Computed values

## CrHf3S6 in R-3
HSE06 hybrid DFT results
computed bandgap energy: 0.00 eV

## Nb2AlC MAX phase in P6_3/mmc, S_C defect, 1 in every 8 substituted
r2SCAN meta-GGA results
density of states within about 0.4 eV of the Fermi energy: 0.384 states/eV per atom

## O1-NiO2 in P-3m1, Ni_i defect, assuming phase equilibrium with the bulk decomposition products
r2SCAN+rVV10 with HSE06 band edges results
energy of defect formation with the Fermi level at the gap centre: -0.07 eV

## LiAuIn2 in Fm-3m
r2SCAN+rVV10 results
volume: 19.1 A^3/atom

## MnIr5 in Cmmm, (010) slab, 22.7 Å thin film
r2SCAN meta-GGA results
density of states within about 0.2 eV of the Fermi energy: 0.925 states/eV per atom
electron spin polarization in an energy window around E_F: 26.13 %
highest spin magnetic moment among all atomic sites: 3.223 μ_B

## TaMnIrPt in Pmmm
r2SCAN meta-GGA results
CIE L*: 79
color coordinate a*: -2
yellowness (b*): -3
CIE 1976 a,b chroma: 4

## Ca4ZnAl3 in Pmm2
r2SCAN meta-GGA results
g(E_F): 0.49 per eV per atom

## ScMnNS in P4/mmm
mBEEF results
density of states within about 0.2 eV of the Fermi energy: 0.216 states/eV per atom
average Fermi velocity: 5.912 10⁵ m/s
electron spin polarization in an energy window around E_F: 14.07 %
highest spin magnetic moment among all atomic sites: 4.212 μ_B